rock-salt ScS (Fm-3m), +3.6% uniaxial strain along [110] / HSEsol (remark: without LO-TO splitting) / ω_max(Γ) 346 cm-1
CaYCuTe2S (No. 63) / DFT-r2SCAN / strongest IR peak position 228 cm-1 / integrated intensity of the strongest infrared absorption band 420 km/mol / ΣI_IR 2049 km/mol / ωLO,max 273 cm-1